Computed values

| crystal | symmetry | theory | result |
|---|---|---|---|
| W₂La₂Si₂C | No. 12 | r²SCAN | band centre from the Fermi level (filled shells, Si 3p) -3.00 eV; electrons per atom (filled shells, C 2p) 3.2; band centre from the Fermi level (filled shells, C 2p) -3.24 eV |
| PdY₄SeS₂ | No. 10 | r²SCAN | band centre from the Fermi level (filled shells, S 3p) -5.27 eV |
| GdTe2 | P4/nmm | r²SCAN+rVV10 | band centre from the Fermi level (filled shells, Te 5p) -3.31 eV |
| La4BiSbS2 | P2/m | r²SCAN+rVV10 | band centre from the Fermi level (filled shells, Bi 6p) -2.14 eV; electrons per atom (filled shells, Sb 5s) 1.5; band centre from the Fermi level (filled shells, Sb 5s) -9.07 eV; electrons per atom (filled shells, Sb 5p) 3.7; band centre from the Fermi level (filled shells, Sb 5p) -2.25 eV; electrons per atom (filled shells, S 3p) 4.6 |
| La₆SbAs₂Se₃ | No. 12 | r²SCAN+rVV10 | band centre from the Fermi level (filled shells, Se 4p) -4.26 eV |
| La₂PS | No. 166 | r²SCAN+rVV10 | band centre from the Fermi level (filled shells, S 3p) -4.40 eV |
| silver indium disulfide | No. 31 | r²SCAN+rVV10 | band centre from the Fermi level (filled shells, S 3p) -3.95 eV |
| BiLa₅Sb₄ | No. 71 | r²SCAN+rVV10 | band centre from the Fermi level (filled shells, Bi 6p) -1.54 eV; electrons per atom (filled shells, Sb 5s) 1.5; band centre from the Fermi level (filled shells, Sb 5s) -8.47 eV; electrons per atom (filled shells, Sb 5p) 3.8; band centre from the Fermi level (filled shells, Sb 5p) -1.66 eV |
| Cu₂PbNaCl₆ | No. 1 | r²SCAN+U+rVV10 | band centre from the Fermi level (filled shells, Cl 3p) -3.37 eV |
| La₂CaTe₃ | No. 71 | r²SCAN+rVV10 | band centre from the Fermi level (filled shells, Te 5p) -3.93 eV |
| La₄P₂Te | No. 166 | r²SCAN+rVV10 | band centre from the Fermi level (filled shells, Te 5s) -11.75 eV; electrons per atom (filled shells, Te 5p) 4.4; band centre from the Fermi level (filled shells, Te 5p) -3.44 eV |
| Zn₃NpP₃ | No. 194 | r²SCAN | band centre from the Fermi level (filled shells, P 3p) -3.52 eV |